Calculated properties

compound & space group & functional & result \\
\hline
CaAuF$_6$ & P$\bar{1}$ & r2SCAN shifted to the HSE06 gap & calculated E$_{onset}$ − E$_g$ 0.00 eV; E$_{onset}$ (direct absorption, α = 10/μm) 2.52 eV; α$_{dir}$(589 nm) 0.00 per μm; ideal solar cell efficiency for a 0.5 μm thick absorber with direct absorption only 7.4 % \\
FrYTe$_2$ & R$\bar{3}$m & r2SCAN+rVV10 shifted to the HSE06 gap & calculated E$_{onset}$ − E$_g$ 0.76 eV; E$_{onset}$ (direct absorption, α = 10/μm) 2.85 eV; α$_{dir}$(589 nm) 0.00 per μm; ideal solar cell efficiency for a 0.5 μm thick absorber with direct absorption only 6.2 % \\
Ca$_2$TiVO$_6$ & P2$_1$/c & r2SCAN+U shifted to the HSE06 gap & calculated E$_{onset}$ − E$_g$ 0.27 eV; E$_{onset}$ (direct absorption, α = 10/μm) 2.64 eV; α$_{dir}$(589 nm) 0.00 per μm; ideal solar cell efficiency for a 0.5 μm thick absorber with direct absorption only 12.3 % \\
SrAg$_2$SnSe$_2$S$_2$ & C2 & r2SCAN+rVV10 shifted to the HSE06 gap & calculated E$_{onset}$ − E$_g$ 1.24 eV; E$_{onset}$ (direct absorption, α = 10/μm) 2.71 eV; α$_{dir}$(589 nm) 1.0 per μm; ideal solar cell efficiency for a 0.5 μm thick absorber with direct absorption only 7.8 % \\
Tl$_2$VI$_4$Cl$_2$ & C2/m & r2SCAN+U+rVV10 shifted to the HSE06 gap & calculated E$_{onset}$ − E$_g$ 0.08 eV; E$_{onset}$ (direct absorption, α = 10/μm) 1.54 eV; α$_{dir}$(589 nm) 14 per μm; ideal solar cell efficiency for a 0.5 μm thick absorber with direct absorption only 31.1 % \\
Na$_3$AgF$_7$ & Cm & r2SCAN shifted to the HSE06 gap & calculated E$_{onset}$ − E$_g$ 0.04 eV; E$_{onset}$ (direct absorption, α = 10/μm) 1.25 eV; α$_{dir}$(589 nm) 9.0 per μm; ideal solar cell efficiency for a 0.5 μm thick absorber with direct absorption only 27.4 % \\
RbMgNiCl$_6$ & C2 & r2SCAN+U+rVV10 shifted to the HSE06 gap & calculated E$_{onset}$ − E$_g$ 0.01 eV; E$_{onset}$ (direct absorption, α = 10/μm) 1.75 eV; ideal solar cell efficiency for a 0.5 μm thick absorber with direct absorption only 29.7 % \\
SrCrIrO$_6$ & P312 & r2SCAN shifted to the HSE06 gap & calculated E$_{onset}$ − E$_g$ 0.04 eV; E$_{onset}$ (direct absorption, α = 10/μm) 1.74 eV; ideal solar cell efficiency for a 0.5 μm thick absorber with direct absorption only 27.6 % \\
MgSiAsP & Cc & r2SCAN shifted to the HSE06 gap & calculated E$_{onset}$ − E$_g$ 0.82 eV; E$_{onset}$ (direct absorption, α = 10/μm) 3.17 eV; α$_{dir}$(589 nm) 0.0060 per μm; ideal solar cell efficiency for a 0.5 μm thick absorber with direct absorption only 6.3 % \\
Ba$_2$CaCu$_2$ZnO$_6$ & P4/mmm & r2SCAN shifted to the HSE06 gap & calculated E$_{onset}$ − E$_g$ 0.37 eV; E$_{onset}$ (direct absorption, α = 10/μm) 2.61 eV; α$_{dir}$(589 nm) 0.00 per μm; ideal solar cell efficiency for a 0.5 μm thick absorber with direct absorption only 9.1 % \\
CuInTeS & I2$_1$2$_1$2$_1$ & r2SCAN+rVV10 shifted to the HSE06 gap & calculated E$_{onset}$ − E$_g$ 0.05 eV; E$_{onset}$ (direct absorption, α = 10/μm) 2.07 eV; α$_{dir}$(589 nm) 11 per μm; ideal solar cell efficiency for a 0.5 μm thick absorber with direct absorption only 25.2 % \\
Rb$_2$CaUSe$_4$ & P2/m & r2SCAN+rVV10 shifted to the HSE06 gap & calculated E$_{onset}$ − E$_g$ 0.55 eV; E$_{onset}$ (direct absorption, α = 10/μm) 3.31 eV; α$_{dir}$(589 nm) 0.00 per μm; ideal solar cell efficiency for a 0.5 μm thick absorber with direct absorption only 5.6 % \\
TlPuO$_3$(SeO$_3$) & P1 & r2SCAN shifted to the HSE06 gap & calculated E$_{onset}$ − E$_g$ 0.04 eV; E$_{onset}$ (direct absorption, α = 10/μm) 2.69 eV; α$_{dir}$(589 nm) 0.00 per μm; ideal solar cell efficiency for a 0.5 μm thick absorber with direct absorption only 11.8 % \\
K$_6$HgSe$_4$ & P6$_3$mc & r2SCAN+rVV10 shifted to the HSE06 gap & calculated E$_{onset}$ − E$_g$ 0.08 eV; E$_{onset}$ (direct absorption, α = 10/μm) 3.07 eV; α$_{dir}$(589 nm) 0.00 per μm; ideal solar cell efficiency for a 0.5 μm thick absorber with direct absorption only 15.5 % \\
BaW(PO$_4$)$_2$ & C2/m & r2SCAN+U shifted to the HSE06 gap & calculated E$_{onset}$ − E$_g$ 1.80 eV; E$_{onset}$ (direct absorption, α = 10/μm) 4.39 eV; α$_{dir}$(589 nm) 0.047 per μm; ideal solar cell efficiency for a 0.5 μm thick absorber with direct absorption only 1.7 % \\
RbIrSe$_2$ & P$\bar{3}$m1 & r2SCAN+rVV10 shifted to the HSE06 gap & calculated E$_{onset}$ − E$_g$ 0.21 eV; E$_{onset}$ (direct absorption, α = 10/μm) 2.60 eV; α$_{dir}$(589 nm) 0.00 per μm; ideal solar cell efficiency for a 0.5 μm thick absorber with direct absorption only 15.9 % \\